DFT results

Q: What does HSE06 hybrid DFT give for diffusion of interstitial Zn in Al2O3 (alumina) in R-3c (corundum, 2+ charge state)?
A: The migration barrier (in all three dimensions) is 2.07 eV.